a learned potential run on Mg3Cu2Sn3 (Imm2) finished: height above the crystal of the lowest other structure that a search finds, as a learned potential alone relaxes both = -41 meV per atom